With r²SCAN, we obtain for Li$_2$Co$_3$FeO$_8$ [R$\bar{3}$m] (remark: the magnetic order is undecided) a net magnetic moment of 3.00 μB per formula unit.
Calculations on CuPtF4 [P-1] with r2SCAN+U yield a net magnetic moment of 0.69 μB/formula unit.
Calculations on ErPdAsP [P4/nmm] with PBEsol+SOC (remark: another spin order may be lower) yield a magnetic moment per formula unit of 2.31 μB.
With r²SCAN, we obtain for LiYO$_2$ [R$\bar{3}$m] a magnetic moment per formula unit of 0.00 μB.
Calculations on TaON [Pca2$_1$] with r²SCAN yield a total spin moment per formula unit of 0.00 μB.
With rev-vdW-DF2, we obtain for Bi$_4$SnTe$_7$ [P$\bar{3}$m1] a magnetic moment of 0.00 μB per formula unit.
Calculations on Ni$_2$Co$_3$O$_8$ [P$\bar{1}$] with r2SCAN+U yield a magnetic moment of 0.00 μB per formula unit.
Calculations on SrYAlTiO$_6$ [Pc] with MS2 yield a net magnetic moment of 0.00 μB per formula unit.
Calculations on LaP$_2$ [P2$_1$/c] with r2SCAN+rVV10 yield a total magnetic moment of 0.00 μB/formula unit.
With r2SCAN+rVV10, we obtain for ZnGeAs2 [Pbam] a net magnetic moment of 0.00 μB per formula unit.
With r²SCAN, we obtain for Ni$_6$SnSb [Pmm2] a net magnetic moment of 0.00 μB/formula unit.
With rev-vdW-DF2, we obtain for Sn2Te3 [R-3m] a total magnetic moment per formula unit of 0.00 μB.